First-principles data

| Compound | Space group | Method | Remark | Net moment [μB/formula unit] |
|---|---|---|---|---|
| NpRu2Si | Fm-3m, no. 225 | r²SCAN | - | 3.05 |
| ThIrIn | Pnma | r²SCAN | - | 0.00 |
| tetragonal KO2 | - | revPBE | - | 1.00 |
| stillwellite-type BaBPO5 | - | r²SCAN+rVV10 | - | 0.00 |
| LiZnNiF6 | P42nm | r²SCAN+U | - | 1.00 |
| Mo3Te4 | R-3 | r²SCAN+rVV10 | - | 0.00 |
| CeNiGe3 | Fmm2 | PBEsol | another spin order may be lower | 0.66 |
| C2S7Cl6 | P-1, no. 2 | r²SCAN+rVV10 | - | 0.00 |